Simulation summary

hexagonal dicobalt germanide / r2SCAN meta-GGA / cell volume V (Z = 2) 69.06 Å³ / volume per atom 11.51 Å³
Mn13Si3 in P4mm / r2SCAN meta-GGA / cell volume V (16 atoms) 200.6 Å³
Hf2Nb3Cu2 in P4/nmm, no. 129 / r2SCAN meta-GGA / cell volume V (14 atoms) 241.9 Å³
Au2CdGeS4 in Pmn21, no. 31 / r2SCAN meta-GGA / cell volume V 373.6 Å³ / number of formula units Z 2